First-principles data

Crystal  Space group  Theory  Result
La3Mg2Ag3In  Amm2  r2SCAN  field gradient Vzz (Mg) 0.27 ×10²¹ V/m²; field gradient's asymmetry (Mg) 0.62; quadrupole coupling size (Mg) 1.32 MHz; highest NQR line (Mg) 0.371 MHz; field gradient Vzz (In) 4.83 ×10²¹ V/m²; field gradient's asymmetry (In) 0.21
Ba6Te3SeS2  C2/m  r2SCAN+rVV10  field gradient Vzz (Se) -1.89 ×10²¹ V/m²; field gradient's asymmetry (Se) 0.04; field gradient Vzz (S) -0.65 ×10²¹ V/m²; field gradient's asymmetry (S) 0.04; quadrupole coupling size (S) 1.09 MHz; highest NQR line (S) 0.547 MHz
NH4InI4  I41/a  r2SCAN+rVV10  field gradient Vzz (I) 57.3 ×10²¹ V/m²; field gradient's asymmetry (I) 0.15; quadrupole coupling size (I) 954 MHz; highest NQR line (I) 285 MHz
ordered Mg2.5Zn0.5RhIn  P4/mbm  r2SCAN  field gradient Vzz (In) -18.6 ×10²¹ V/m²; field gradient's asymmetry (In) 0.18; quadrupole coupling size (In) 346 MHz; highest NQR line (In) 57.6 MHz
K2CaMgBi2  P-4m2  r2SCAN+rVV10  field gradient Vzz (Bi) -41.9 ×10²¹ V/m²; field gradient's asymmetry (Bi) 0.57; quadrupole coupling size (Bi) 427 MHz; highest NQR line (Bi) 69.3 MHz
Ba3Al2Ge2  C2/m  r2SCAN  field gradient Vzz (Al) 1.04 ×10²¹ V/m²; field gradient's asymmetry (Al) 0.72; quadrupole coupling size (Al) 3.68 MHz; highest NQR line (Al) 1.02 MHz; field gradient Vzz (Ge) 11.2 ×10²¹ V/m²; field gradient's asymmetry (Ge) 0.50
La8ZnIn3  Cmc21  r2SCAN  field gradient Vzz (Zn) 2.36 ×10²¹ V/m²; field gradient's asymmetry (Zn) 0.02; quadrupole coupling size (Zn) 6.97 MHz; highest NQR line (Zn) 2.09 MHz
BaPd5Sn3  Cmcm  r2SCAN  field gradient Vzz (Ba) 2.57 ×10²¹ V/m²; field gradient's asymmetry (Ba) 0.51; quadrupole coupling size (Ba) 14.7 MHz; highest NQR line (Ba) 7.66 MHz
SrHfS3  R3c  r2SCAN  field gradient Vzz (Sr) 4.38 ×10²¹ V/m²; field gradient's asymmetry (Sr) 0.00; quadrupole coupling size (Sr) 32.3 MHz; highest NQR line (Sr) 5.38 MHz; field gradient Vzz (Hf) 2.90 ×10²¹ V/m²; field gradient's asymmetry (Hf) 0.00
Rb2CdGeI6  R-3  r2SCAN+rVV10  field gradient Vzz (Ge) 0.35 ×10²¹ V/m²; field gradient's asymmetry (Ge) 0.00; quadrupole coupling size (Ge) 1.64 MHz; highest NQR line (Ge) 0.274 MHz; field gradient Vzz (I) 42.3 ×10²¹ V/m²; field gradient's asymmetry (I) 0.05
CaLaRhGe2  C2/m  r2SCAN  field gradient Vzz (Ca) -0.79 ×10²¹ V/m²; field gradient's asymmetry (Ca) 0.46; quadrupole coupling size (Ca) 0.780 MHz; highest NQR line (Ca) 0.163 MHz; field gradient Vzz (La) -6.94 ×10²¹ V/m²; field gradient's asymmetry (La) 0.62
CaLaAgSe2S  Cmcm  r2SCAN+rVV10  field gradient Vzz (La) 2.93 ×10²¹ V/m²; field gradient's asymmetry (La) 0.00; quadrupole coupling size (La) 14.6 MHz; highest NQR line (La) 3.13 MHz; field gradient Vzz (Se) 12.2 ×10²¹ V/m²; field gradient's asymmetry (Se) 0.09
defect chalcopyrite CdAl2Te4  I-4  r2SCAN+rVV10  field gradient Vzz (Cd) 1.36 ×10²¹ V/m²; field gradient's asymmetry (Cd) 0.00; field gradient Vzz (Te) -21.9 ×10²¹ V/m²; field gradient's asymmetry (Te) 0.51
Sr3AcSb2N  Immm  r2SCAN+rVV10  field gradient Vzz (Ac) -71.6 ×10²¹ V/m²; field gradient's asymmetry (Ac) 0.04; field gradient Vzz (Sb) -5.68 ×10²¹ V/m²; field gradient's asymmetry (Sb) 0.22; quadrupole coupling size (Sb) 74.5 MHz; highest NQR line (Sb) 22.2 MHz
Yb(OH)2Cl  Pnma  r2SCAN+rVV10  field gradient Vzz (Cl) -5.03 ×10²¹ V/m²; field gradient's asymmetry (Cl) 0.48; quadrupole coupling size (Cl) 9.94 MHz; highest NQR line (Cl) 5.16 MHz
V14Al  P42/mnm  r2SCAN  field gradient Vzz (Al) 1.01 ×10²¹ V/m²; field gradient's asymmetry (Al) 0.26; quadrupole coupling size (Al) 3.57 MHz; highest NQR line (Al) 1.06 MHz
Rb2PtPo2  Immm  r2SCAN+rVV10  field gradient Vzz (Rb) 3.18 ×10²¹ V/m²; field gradient's asymmetry (Rb) 0.86; quadrupole coupling size (Rb) 10.3 MHz; highest NQR line (Rb) 5.73 MHz; field gradient Vzz (Po) -75.6 ×10²¹ V/m²; field gradient's asymmetry (Po) 0.15
YCuGe2  P21/m  r2SCAN  field gradient Vzz (Y) 1.05 ×10²¹ V/m²; field gradient's asymmetry (Y) 0.19; field gradient Vzz (Cu) 0.84 ×10²¹ V/m²; field gradient's asymmetry (Cu) 0.11; quadrupole coupling size (Cu) 4.48 MHz; highest NQR line (Cu) 2.24 MHz
ordered LiSn0.5Ge0.5Se2  Cm  r2SCAN+rVV10  field gradient Vzz (Li) 0.15 ×10²¹ V/m²; field gradient's asymmetry (Li) 0.16; quadrupole coupling size (Li) 0.145 MHz; highest NQR line (Li) 0.073 MHz; field gradient Vzz (Sn) -9.27 ×10²¹ V/m²; field gradient's asymmetry (Sn) 0.36
Sr2MgPd3Sb4  P-4m2  r2SCAN  field gradient Vzz (Sr) 2.50 ×10²¹ V/m²; field gradient's asymmetry (Sr) 0.16; quadrupole coupling size (Sr) 18.4 MHz; highest NQR line (Sr) 3.07 MHz; field gradient Vzz (Mg) -0.27 ×10²¹ V/m²; field gradient's asymmetry (Mg) 0.00